First-principles data

GGA-PBE predicts that silver telluride (Ag₂Te) [P2₁2₁2₁] has a unit cell volume (12 atoms) of 315.2 Å³.
r²SCAN+D3(BJ) predicts that Ba4Nb2O9 [P63/m] has a volume of the unit cell of 525.3 Å³, a number of formula units Z of 2 and a volume per atom of 17.51 Å³.
r²SCANh predicts that Li3WO3F3 [R3] has a conventional cell volume (hexagonal axes) of 304.4 Å³ and a number of formula units Z of 3.
r²SCAN gives HfNb₂TiC₄ [R3m] a unit cell volume (hexagonal axes) of 270.7 Å³, a number of formula units Z of 3 and a volume per atom of 11.28 Å³.
LAK gives MgCdS₂ [P-4m2] a unit cell volume of 98.12 Å³, a number of formula units Z of 1 and a volume per atom of 24.53 Å³.
r²SCAN+SOC predicts that Hf₂Zr₂CN₃ [Cmmm] has a unit-cell volume of 192.9 Å³ and a number of formula units Z of 2.
rev-vdW-DF2 predicts that Tl2PdSe2 [Pbam] has a unit-cell volume of 258.2 Å³ and a number of atoms in the cell of 10.
r²SCAN+rVV10 predicts that Ga₃P₄ [Cm] has a unit-cell volume (140 atoms) of 2775 Å³.
r²SCAN predicts that BaMgSn2Se6 [I4/mcm] has a cell volume (40 atoms) of 1310 Å³ and a volume per atom of 32.75 Å³.
r²SCAN gives SnGe3Te4 [Cm] a cell volume V of 466.9 Å³, a number of formula units Z of 2 and a volume per atom of 29.18 Å³.
r²SCAN+U+rVV10 gives Ni2(TeO3)Cl2 [P21/m] a volume of the conventional unit cell of 257.6 Å³, a number of atoms in the cell of 16 and a volume per atom of 16.10 Å³.
r²SCANh gives MgCd7Be8O16 [I-4] a unit-cell volume of 647.7 Å³ and a number of formula units Z of 2.